Computed values

formula & space group & case & method & result & experiment \\
\hline
PaNbO₅ & Pnma, no. 62 & element: O & harmonic phonons in HSE06 (as a correction to r2SCAN's) & ratio of the lowest phonon gap's upper edge to its lower (1 if there is no gap) by HSE06 1.11; zero-point energy by HSE06 61.6 meV per atom; vibrational entropy at 298 K by HSE06 150.5 J/(mol K); harmonic heat capacity at 298 K by HSE06 138.6 J/(mol K); mean frequency of O's vibrations by HSE06 384 cm⁻¹; mean force constant of O by HSE06 184 N/m & - \\
Ca₂GeVO₆ & P2₁/c, no. 14 & element: V & harmonic phonons in HSE06 (with PBEsol+U's Born charges) & ratio of the lowest phonon gap's upper edge to its lower (1 if there is no gap) by HSE06 1.14; zero-point energy by HSE06 67.4 meV per atom; vibrational entropy at 298 K by HSE06 178 J/(mol K); harmonic heat capacity at 298 K by HSE06 191 J/(mol K); mean frequency of V's vibrations by HSE06 319 cm⁻¹; mean force constant of V by HSE06 365 N/m & - \\
MgWO₄ (magnesium tungstate) & F4̄3m, no. 216 & element: Mg & harmonic phonons in HSE06 (as a correction to r2SCAN's) & ratio of the lowest phonon gap's upper edge to its lower (1 if there is no gap) by HSE06 2; zero-point energy by HSE06 73.5 meV per atom; vibrational entropy at 298 K by HSE06 144.0 J/(mol K); harmonic heat capacity at 298 K by HSE06 109.2 J/(mol K); mean frequency of Mg's vibrations by HSE06 363 cm⁻¹; mean force constant of Mg by HSE06 206 N/m & MgWO4 (P2/c): standard entropy = 101.19 J/(mol K) (298.15 K, low-temperature calorimetry), heat capacity = 26.14 cal/(mol K) (298 K) \\
zircon-type tantalum borate (TaBO4) & - & - & harmonic phonons in HSE06 (as a correction to r2SCAN's) & ratio of the lowest phonon gap's upper edge to its lower (1 if there is no gap) by HSE06 1.05; zero-point energy by HSE06 103.0 meV per atom; vibrational entropy at 298 K by HSE06 69.0 J/(mol K); harmonic heat capacity at 298 K by HSE06 87.6 J/(mol K) & - \\
Mg₂Ge₃O₈ & P4₃32, no. 212 & element: O & harmonic phonons in HSE06 (as a correction to r2SCAN's) & ratio of the lowest phonon gap's upper edge to its lower (1 if there is no gap) by HSE06 1.04; zero-point energy by HSE06 80.8 meV per atom; vibrational entropy at 298 K by HSE06 187 J/(mol K); harmonic heat capacity at 298 K by HSE06 225 J/(mol K); mean frequency of O's phonons by HSE06 511 cm⁻¹; mean force constant of O by HSE06 281 N/m & - \\
Ba₄SrFeW₂O₁₂ & C2/m, no. 12 & element: Sr & harmonic phonons in HSE06 (with PBEsol+U's Born charges) & ratio of the lowest phonon gap's upper edge to its lower (1 if there is no gap) by HSE06 1.05; zero-point energy by HSE06 53.9 meV per atom; vibrational entropy at 298 K by HSE06 526 J/(mol K); harmonic heat capacity at 298 K by HSE06 410 J/(mol K); mean frequency of Sr's vibrations by HSE06 172 cm⁻¹; mean force constant of Sr by HSE06 172 N/m & - \\